Calculations on Cr$_{3}$GaB$_{4}$ [Pmmm] with LDA yield a unit cell volume of 66.61 Å³ and a number of formula units Z of 1. Calculations on LiNaSO4 [I-4] with HSE06 yield a unit cell volume (14 atoms) of 189.8 Å³. With HSE06, we obtain for NiSb$_{2}$O$_{6}$ [P4$_{2}$/mnm] a unit cell volume of 199.9 Å³ and a number of atoms in the cell of 18. With r2SCAN, we obtain for Cs2CuP [Cmcm] a unit cell volume (16 atoms) of 528.2 Å³. Calculations on NbWIr6 [P-6m2] with r2SCAN yield a unit cell volume (Z = 1) of 117.0 Å³ and a volume per atom of 14.62 Å³. With GFN1-xTB (tight binding), we obtain for Al4P2AsSb [Pmm2] a unit cell volume of 177.5 Å³ and a number of atoms in the cell of 8. With PBEsol, we obtain for diamond-cubic Ge a unit cell volume (8 atoms) of 182.7 Å³ and a volume per atom of 22.84 Å³. Calculations on MgAg$_{2}$SiTe$_{2}$S$_{2}$ [C2] with PBEsol yield a unit cell volume (16 atoms) of 404.3 Å³. With r2SCAN+rVV10, we obtain for Na$_{4}$AgBr$_{5}$ [R-3m] a unit cell volume (hexagonal axes) of 753.0 Å³ and a number of formula units Z of 3. Calculations on Mg2TlAlCl8 [Cmmm] with PBEsol yield a unit cell volume of 618.1 Å³ and a number of formula units Z of 2. With PBEsol, we obtain for TiTaCo$_{2}$Ni$_{4}$ [Pmm2] a unit cell volume of 92.68 Å³ and a number of atoms in the cell of 8. Calculations on Pb$_{4}$S$_{2}$SeTe [I-42m] with PBEsol yield a unit cell volume of 615.8 Å³ and a number of atoms in the cell of 16. With HSE06, we obtain for NaTlNiF$_{6}$ [P-31c] a unit cell volume of 257.4 Å³ and a number of atoms in the cell of 18. Calculations on PrScAgZn [P4mm] with PBEsol yield a unit cell volume (4 atoms) of 83.07 Å³ and a volume per atom of 20.77 Å³. Calculations on V$_{2}$Ni$_{8}$AlGa [P-1] with r2SCAN yield a unit cell volume of 134.6 Å³, a number of atoms in the cell of 12 and a volume per atom of 11.22 Å³. With r2SCANh, we obtain for TiMoN2 [Pmmn] a unit cell volume (8 atoms) of 76.56 Å³.